Computed values

r2SCAN+rVV10 run on Ag2WS4 [P-42m, No. 111], T = 300 K finished: median speed (heat carriers along the worst direction) = 0.96 km/s, median lifetime (heat carriers along the worst direction) = 16 ps
r2SCAN meta-GGA run on Ge2P2S6 [P21/c, No. 14], T = 600 K finished: median speed (heat carriers along the worst direction) = 1.5 km/s, median lifetime (heat carriers along the worst direction) = 7.4 ps
r2SCAN+rVV10 run on Sr3BiN [P63/mmc], at 300 K finished: median speed (heat carriers along the worst direction) = 1.4 km/s, median lifetime (heat carriers along the worst direction) = 13 ps
r2SCAN+rVV10 run on GeS [P63mc, No. 186], T = 600 K finished: median speed (heat carriers along the best direction) = 2.0 km/s, median lifetime (heat carriers along the best direction) = 2.2 ps
r2SCAN+rVV10 run on Ba2CaAl2As4 [C2/m, No. 12], T = 600 K finished: median speed (heat carriers along the worst direction) = 1.5 km/s, median lifetime (heat carriers along the worst direction) = 7.5 ps
r2SCAN meta-GGA run on RbFe2S3 [Cmcm], at 300 K finished: median speed (heat carriers along the worst direction) = 1.1 km/s, median lifetime (heat carriers along the worst direction) = 10 ps